With r2SCAN+rVV10, we obtain for CaMg₂Mn₂(CN₂)₅ (space group P1̄) a unit cell volume of 461.6 Å³ and a number of atoms in the cell of 40.
With r²SCAN, we obtain for MAX-phase Ti₂CGe a cell volume of 106.6 Å³ and a number of formula units Z of 2.
With r²SCAN, we obtain for TiVC2 (space group R-3m) a cell volume (hexagonal axes, Z = 3) of 113.6 Å³.
Calculations on TiSe₂ (space group Fd3̄m) with PET-OMat-S (machine-learned potential) yield a unit-cell volume (48 atoms) of 1079 Å³.
With PET-MAD-S 1.6+D3(BJ) (machine-learned potential), we obtain for Sn₃PtS₆Se₂ (space group Cm) a cell volume (Z = 2) of 541.0 Å³.
Calculations on SrCaCuO₂Br₂ (space group I4mm) with r2SCAN+U+rVV10 yield a cell volume V of 263.6 Å³, a number of formula units Z of 2 and a volume per atom of 18.83 Å³.
With TPSS, we obtain for Ni3PtN (space group Pm-3m) a unit cell volume of 53.84 Å³, a number of formula units Z of 1 and a volume per atom of 10.77 Å³.
With PBEsol, we obtain for Nb₂MoPd (space group P4/mmm) a unit cell volume (4 atoms) of 65.19 Å³.
With r2SCAN+rVV10, we obtain for Ge₂ZrF₈ (space group C2/m) a unit cell volume (22 atoms) of 331.3 Å³.
With r2SCAN+rVV10, we obtain for GeIr₂O₇ (space group C222₁) a volume of the unit cell (40 atoms) of 405.2 Å³.
With r2SCAN+U, we obtain for Li₄WO₅ (space group P1̄) a volume of the conventional unit cell (20 atoms) of 177.2 Å³.
Calculations on h-WO₃ (space group P6/mmm) with r²SCAN yield a cell volume V of 180.8 Å³ and a number of atoms in the cell of 12.
Calculations on Cd₄Zn₄S₇Se (space group P3m1) with r2SCAN+SOC yield a cell volume of 363.8 Å³ and a number of atoms in the cell of 16.
With r²SCAN, we obtain for Ta₃P₄ (space group Immm) a conventional cell volume (Z = 2) of 216.8 Å³.
Calculations on K2MnCrO4 (space group I-4) with PBE yield a volume of the unit cell of 260.3 Å³ and a number of atoms in the cell of 16.
With MACE-MPA-0 (machine-learned potential), we obtain for In₂NSb (space group P4̄m2) (remark: doubtful: it relaxed to a cell whose proportions differ from the given one's by over 8%) a unit cell volume of 96.65 Å³ and a number of formula units Z of 1.